* Ti2Ag2Al (I4/mmm): DFT (r2SCAN) conventional cell volume 167.3 Å³, number of formula units Z 2
* Zn6Au3Ag (#11): DFT (r2SCAN) conventional cell volume (Z = 2) 306.8 Å³
* Cd3ZnSeTe3 (P3m1): DFT (r2SCAN) conventional cell volume (8 atoms) 256.2 Å³
* Fe2KAs2 (#139): PET-OMat-S (machine-learned potential) conventional cell volume (Z = 2) 199.6 Å³